PBEsol predicts that intermetallic Ag$_2$PtCu$_2$Al$_3$ [Cmm2, orthorhombic] has a unit cell volume of 231.7 Å³ and a number of atoms in the cell of 16.

PBEsol predicts that WMo3N4 [P2/m] has a unit cell volume of 78.76 Å³, a number of formula units Z of 1 and a volume per atom of 9.844 Å³.